DFT results

Crystal; Symmetry; Functional; Result
InMgPt; I4mm, #107; PET-OMat-S (machine-learned potential); "volume of the unit cell 110.1 Å³; number of atoms in the cell 6; volume per atom 18.35 Å³"
CaH₄Pb; Pmn2₁, #31; r2SCAN; "volume of the unit cell (Z = 2) 156.3 Å³; volume per atom 13.02 Å³"
Au₄V; I4/m, #87; r2SCAN; "volume of the unit cell 170.3 Å³; number of formula units Z 2"
ordered Si₀.₅Sn₀.₅; Pm-3m, #221; PET-OMat-S (machine-learned potential); volume of the unit cell (2 atoms) 43.05 Å³
BaNd₂O₅Zn; I4/mcm, #140; revPBE+D3; "volume of the unit cell 530.6 Å³; number of formula units Z 4"
trogtalite (cobalt diselenide); -; PBEsol; volume of the unit cell (12 atoms) 187.8 Å³
chalcopyrite copper indium sulfide; -; r²SCAN+rVV10; "volume of the unit cell 335.0 Å³; number of atoms in the cell 16; volume per atom 20.94 Å³"
MoN₆Nb₂Ta₂V; P-6, #174; LDA; volume of the unit cell (Z = 1) 127.8 Å³
As₄Ca₃In₂; C2/m, #12; r2SCAN; volume of the unit cell (18 atoms) 506.3 Å³
Co₃NiTi₂; Amm2, #38; PBEsol; "volume of the unit cell 139.5 Å³; number of atoms in the cell 12"
Hf8C3N4; C2/m; r2SCAN; "volume of the unit cell 381.9 Å³; number of formula units Z 2"
BaAgAl2; C2/m; BEEF-vdW; volume of the unit cell (Z = 2) 220.1 Å³
Cd₄HgSTe₄; R3m, #160; r²SCAN+SOC; volume of the unit cell (hexagonal axes, 30 atoms) 993.6 Å³
Mo₃Se₃Tl; P6₃/m, #176; r2SCAN; volume of the unit cell (14 atoms) 324.9 Å³
PbRaSe₂; R-3m, #166; PBEsol; "volume of the unit cell (hexagonal axes, Z = 3) 398.3 Å³; volume per atom 33.19 Å³"
Sc2AlGaO6; R3; PBEsol; "volume of the unit cell (hexagonal axes) 306.1 Å³; number of formula units Z 3"